First-principles data

According to DFT-LDA, MnHg$_{5}$Se$_{2}$Te$_{4}$ (P3m1) (remark: not the ground state) has a cell volume of 374.2 Å³ and a number of formula units Z of 1.
At the r²SCAN+rVV10 level, ZnPt$_{3}$Sr$_{2}$Si$_{4}$ (P-4m2) shows a cell volume of 182.1 Å³ and a number of atoms in the cell of 10.
According to r²SCAN+U, Ag$_{2}$Na$_{2}$KF$_{5}$ (R-3m) has a cell volume (hexagonal axes, 30 atoms) of 426.9 Å³.
According to PET-OMat-S (machine-learned potential), WN2 (R-3m) has a cell volume (hexagonal axes, 9 atoms) of 90.64 Å³ and a volume per atom of 10.07 Å³.
At the GGA-PBE level, ordered Ta$_{2}$Mo$_{0.5}$W$_{0.5}$Co (P4/mmm) shows a cell volume of 126.5 Å³ and a number of atoms in the cell of 8.
According to GGA-PBEsol, PbZr$_{2}$B$_{2}$ (P-6m2) has a cell volume of 76.00 Å³ and a number of atoms in the cell of 5.
According to r2SCAN meta-GGA, CuNiSi$_{2}$ (Pmmm) has a cell volume of 402.2 Å³, a number of formula units Z of 8 and a volume per atom of 12.57 Å³.
At the GGA-PBEsol level, magnesium germanium nitride (Cm) shows a cell volume (16 atoms) of 189.3 Å³.
According to GGA-PBEsol, BaIn2P2 (P63/mmc) has a cell volume of 272.3 Å³, a number of atoms in the cell of 10 and a volume per atom of 27.23 Å³.
According to r²SCAN+rVV10, AlNaGeO$_{4}$ (P6$_{3}$) has a cell volume of 730.2 Å³ and a number of formula units Z of 8.
According to GFN1-xTB (tight binding), CuAg$_{7}$ (P4/mmm) has a cell volume of 146.0 Å³ and a number of formula units Z of 1.
According to GGA-PBEsol, thallium gallium diselenide (I4/mcm) has a cell volume (Z = 4) of 403.8 Å³.